Simulation summary

Y2PdS (space group Cmcm) by r²SCAN → volume of the conventional unit cell (16 atoms) 352.0 Å³, volume per atom 22.00 Å³
iron sesquioxide (space group R-3c, No. 167) by LDA (remark: not the ground state) → conventional cell volume (hexagonal axes) 246.4 Å³, number of atoms in the cell 30
trisodium antimonate (space group I-43m, No. 217) by MACE-MPA-0 (machine-learned potential) → unit cell volume 235.4 Å³, number of atoms in the cell 16
eta-Ti3N2 (space group R-3m) by r²SCAN → cell volume V (hexagonal axes) 167.2 Å³, number of formula units Z 3